Calculated properties

Crystal, Space group, Theory, Result
NaFe(SO4)F·2H2O, "P21/m, monoclinic", r2SCAN+U, mean Bader basin volume V_Bader of Na 8.8 Å³; mean Bader basin volume V_Bader of Fe 9.6 Å³; mean Bader basin volume V_Bader of H 1.8 Å³; mean Bader basin volume V_Bader of S 3.6 Å³; mean Bader basin volume V_Bader of O 16.0 Å³; mean Bader basin volume V_Bader of F 14.8 Å³
V2Cr8Fe, "C2/m, monoclinic", DFT (r2SCAN), mean Bader basin volume V_Bader of V 11.6 Å³; mean Bader basin volume V_Bader of Cr 13.0 Å³; mean Bader basin volume V_Bader of Fe 14.2 Å³
Sn4AsTe7, "P-3m1, trigonal", r2SCAN+rVV10, mean Bader basin volume V_Bader of Sn 23.7 Å³; mean Bader basin volume V_Bader of As 21.4 Å³; mean Bader basin volume V_Bader of Te 36.6 Å³
Ga2HfBr4Cl2, "C2/m, monoclinic", r2SCAN+rVV10, mean Bader basin volume V_Bader of Ga 26.7 Å³; mean Bader basin volume V_Bader of Hf 12.1 Å³; mean Bader basin volume V_Bader of Br 35.2 Å³; mean Bader basin volume V_Bader of Cl 30.2 Å³
La8CoRh5, "I-4, tetragonal", DFT (r2SCAN), mean Bader basin volume V_Bader of La 23.6 Å³; mean Bader basin volume V_Bader of Co 25.1 Å³; mean Bader basin volume V_Bader of Rh 29.0 Å³
CaYNi8C2, P6/mmm, DFT (r2SCAN), mean Bader basin volume V_Bader of Ca 11.3 Å³; mean Bader basin volume V_Bader of Y 14.8 Å³; mean Bader basin volume V_Bader of Ni 12.5 Å³; mean Bader basin volume V_Bader of C 8.4 Å³
Na2PbCdTe4, I-4, r2SCAN+rVV10, mean Bader basin volume V_Bader of Na 11.7 Å³; mean Bader basin volume V_Bader of Cd 24.5 Å³; mean Bader basin volume V_Bader of Pb 29.9 Å³; mean Bader basin volume V_Bader of Te 56.3 Å³
Sr4MgRh3O12, Im-3m, DFT (r2SCAN), mean Bader basin volume V_Bader of Sr 15.9 Å³; mean Bader basin volume V_Bader of Mg 4.3 Å³; mean Bader basin volume V_Bader of Rh 9.8 Å³; mean Bader basin volume V_Bader of O 12.2 Å³
Cs3Ca2PaO6, "C2/m, monoclinic", DFT (r2SCAN), mean Bader basin volume V_Bader of Cs 29.2 Å³; mean Bader basin volume V_Bader of Ca 12.6 Å³; mean Bader basin volume V_Bader of Pa 16.1 Å³; mean Bader basin volume V_Bader of O 16.5 Å³
BaMg2Cl6, P-31m, r2SCAN+rVV10, mean Bader basin volume V_Bader of Ba 27.9 Å³; mean Bader basin volume V_Bader of Mg 5.5 Å³; mean Bader basin volume V_Bader of Cl 33.3 Å³
HfNi5P2, "Immm, orthorhombic", DFT (r2SCAN), mean Bader basin volume V_Bader of Hf 13.4 Å³; mean Bader basin volume V_Bader of Ni 11.1 Å³; mean Bader basin volume V_Bader of P 13.6 Å³
La2Cu3Ga, "Pmm2, orthorhombic", DFT (r2SCAN), mean Bader basin volume V_Bader of La 22.9 Å³; mean Bader basin volume V_Bader of Cu 20.0 Å³; mean Bader basin volume V_Bader of Ga 22.4 Å³
Ti4WAl3, P4/mmm, DFT (r2SCAN), mean Bader basin volume V_Bader of Ti 11.7 Å³; mean Bader basin volume V_Bader of W 25.7 Å³; mean Bader basin volume V_Bader of Al 18.3 Å³
Se2S, "P1, triclinic", r2SCAN+rVV10, mean Bader basin volume V_Bader of Se 29.5 Å³; mean Bader basin volume V_Bader of S 26.4 Å³
YbPtO3, "Cmcm, orthorhombic", DFT (r2SCAN), mean Bader basin volume V_Bader of Yb 12.1 Å³; mean Bader basin volume V_Bader of Pt 13.5 Å³; mean Bader basin volume V_Bader of O 10.8 Å³
Rh6In2C, "Fm-3m, cubic", DFT (r2SCAN), mean Bader basin volume V_Bader of Rh 15.4 Å³; mean Bader basin volume V_Bader of In 14.0 Å³; mean Bader basin volume V_Bader of C 6.8 Å³